Computed values

Compound, Symmetry, observed, Functional, Shear modulus [GPa], Young's modulus [GPa]
L12 Fe3Ga, Pm-3m, -, DFT-r2SCAN, 62, 166
MgRh3B, Pm-3m, -, DFT-r2SCAN, 105, 267
Be3N2, P63/mmc, -, DFT-r2SCAN, 189.1, 442
ZrTiHgZn, F4̄3m, -, DFT-r2SCAN, 39, 105
Mn₂Al₃Si, C2, -, DFT-PBE, 87, 218
ThPa₂Hf₂P₅, P6₃/mmc, -, DFT-r2SCAN, 65, 169
Na2CoP, P4/nmm, -, DFT-r2SCAN, 16, 38
Nb3AuH2, Ama2, -, DFT-r2SCAN, 61, 165
IrAsTe, P2₁3, -, DFT-r2SCAN, 102, 250
BaAl2Se4, I422, -, DFT-r2SCAN, 19, 47
LuCo₂Si₂, I4/mmm, -, DFT-PBE, 95.1, 237
GdNiGa, P6̄2m, -, DFT-r2SCAN, 37, 98
ScV₂B₄, Immm, -, DFT-r2SCAN, 215, 498
Tl₂HgSe₄, Cmc2₁, -, r2SCAN+rVV10, 12.8, 33.8
CaTi₂O₄, Cmcm, -, DFT-r2SCAN, 98, 253
B₂O₃, R3̄c, "B2O3 (amorphous): shear modulus = 6.4 GPa (solid-like (unrelaxed) modulus of the glass), Young's modulus = 17.4 GPa (293 K)", r2SCAN+rVV10, 39.8, 97.1